formula	symmetry	functional	result
ScPtGa	Pnma	r²SCAN	cell volume 207.1 Å³; number of atoms in the cell 12; volume per atom 17.26 Å³
trigonal Ba₃SrNb₂O₉	P3̄m1	r²SCAN	volume of the unit cell (15 atoms) 235.4 Å³; volume per atom 15.69 Å³
orthorhombic WN₂	Pmmn	r²SCAN+rVV10	conventional cell volume (6 atoms) 74.10 Å³
trigonal TiGe₃N₅	P3m1	r²SCAN	cell volume 412.2 Å³; number of atoms in the cell 36
rhombohedral BaPtAl₂	R3̄m	GGA-PBEsol	volume of the unit cell (hexagonal axes, Z = 3) 290.0 Å³
Pt2GeNi	Pmn21	PET-OMat-S (machine-learned potential)	unit cell volume 121.8 Å³; number of formula units Z 2
cubic HfNi₄Ag	F4̄3m	r²SCAN	conventional cell volume (24 atoms) 307.9 Å³
cubic Mo₇Ru	Im3̄m	GGA-PBEsol	unit cell volume 241.7 Å³; number of atoms in the cell 16
triclinic CuCo₂As₂O₈	P1̄	HSE	volume of the unit cell 159.1 Å³; number of atoms in the cell 13
cubic IrSn₂	Fm3̄m	r²SCAN	volume of the unit cell 258.1 Å³; number of formula units Z 4
rhombohedral ScYN₂	R3̄m	PET-OMat-S (machine-learned potential)	unit cell volume (hexagonal axes) 314.7 Å³; number of atoms in the cell 24
monoclinic Ga₂S₃	Cc	PET-OMAD-S (machine-learned potential)	unit cell volume 426.6 Å³; number of formula units Z 4
monoclinic HfNb₂C₂	C2/m	HSE	volume of the conventional unit cell 137.5 Å³; number of atoms in the cell 10
tetragonal ZnTi₄As₄Se	I4/mmm	SevenNet-l3i5 (machine-learned potential)	volume of the conventional unit cell (20 atoms) 413.7 Å³
orthorhombic NbSi₂C₃	Imm2	r²SCAN	volume of the conventional unit cell (12 atoms) 138.7 Å³
orthorhombic W₆SeS₃	Amm2	GFN1-xTB (tight binding)	unit cell volume 332.6 Å³; number of formula units Z 2; volume per atom 16.63 Å³